Simulation summary

Crystal  Symmetry  Case  observed  Method  Remark  Result
intermetallic Nb6WRh  I4/mmm, tetragonal  V_W[0], 32-atom cell, from the pure elements  -  PBEsol  -  formation enthalpy 2.36 eV
ZrPtGe (zirconium platinum germanide)  F-43m, cubic  -  -  r2SCAN  signs depend on the cell's orientation  linear EO (Pockels) coefficient r41 1.07 pm/V
intermetallic BaPt2Cu  R-3m, rhombohedral  -  -  r2SCAN  -  width of the hyperbolic frequency range 0.78 eV; mean imaginary part of the interband dielectric function from 800 to 2500 nm 13
Cr5Si3 (chromium silicide)  I4/mcm, tetragonal  -  a = 9.16, c = 4.64 Å (tetragonal)  r2SCAN  -  a-axis lattice constant 9.175 angstrom; lattice parameter c 4.640 angstrom
intermetallic PdPt19Al12  Cm, monoclinic  -  -  r2SCAN  -  a-axis lattice constant 10.85 angstrom; lattice constant b 7.948 angstrom; lattice parameter c 10.77 angstrom
AgBiOS  P4/nmm, tetragonal  electrons in the conduction band  -  HSE06 + SOC  -  maximum power factor divided by relaxation time at 300 K 2.2 ×10¹⁰ W/(m K² s); maximum power factor divided by relaxation time at 600 K 7.3 ×10¹⁰ W/(m K² s); maximum power factor divided by relaxation time at 900 K 15 ×10¹⁰ W/(m K² s)
YRh2In  P4/mmm  -  -  r2SCAN  -  abs(C_Q) for In 82.0 MHz; highest-frequency In NQR line 13.7 MHz
intermetallic Sr3Ag7Al2  R-3m, rhombohedral  -  -  r2SCAN  -  unscreened Drude ħω_p 3.49 eV; minimum Drude plasma frequency over polarization directions 3.41 eV; lowest plasmon frequency 8.47 eV; quasi-static Q_LSPR (−ε_1/ε_2) at 633 nm 1.5; solar absorptance of an opaque sample 24 %; visible light transmission (VLT) through a 10 nm film 40 %
Ti10CoSnSb4 (titanium cobalt tin antimonide)  I422, tetragonal  -  -  r2SCAN  -  average Ti Bader charge 0.98 e; average Co Bader charge -1.47 e; average Sn Bader charge -1.46 e; average Sb Bader charge -1.72 e
wurtzite gallium(III) nitride  P6_3mc, hexagonal  electrons in the conduction band  -  r²SCAN + SOC  -  maximum power factor divided by relaxation time at 300 K 1.7 ×10¹⁰ W/(m K² s); maximum power factor divided by relaxation time at 600 K 4.8 ×10¹⁰ W/(m K² s); maximum power factor divided by relaxation time at 900 K 8.6 ×10¹⁰ W/(m K² s)
intermetallic La2Mg5  Ibam, orthorhombic  -  -  r2SCAN  -  bulk resistivity times mean free path along the axis where the product is largest 50.1 ×10⁻¹⁶ Ω m²
Al5N3PAs  Imm2, orthorhombic  +1% biaxial strain in the (010) plane, other dimensions held  -  PBEsol  -  density of states N(E) averaged over approximately E_F ± 0.2 eV 0.051 states/eV per atom
alpha-bismuth trioxide  -  Cl_O, site 4e at 0.27 0.55 0.37, in the growth that favours it most  -  r²SCAN with HSE06 band edges  further charges may be stable  formation energy with the Fermi level at midgap 1.35 eV
InBiTa2O8  P-1  +1.6% biaxial strain in the (001) plane, other dimensions held  -  r2SCAN  without LO-TO splitting  highest Γ-point phonon frequency 863 cm^-1
PbAuO2 (lead gold oxide)  P-1, triclinic  -  -  r2SCAN  -  theoretical VBM–CBM gap 0.57 eV
InP(100) deposited on hexagonal MoTe2(0001)  -  -  -  r²SCAN+rVV10  -  work of separation (WoS) 0.331 J m-2; shortest interfacial contact distance 3.16 angstrom; interface dipole potential 0.360 eV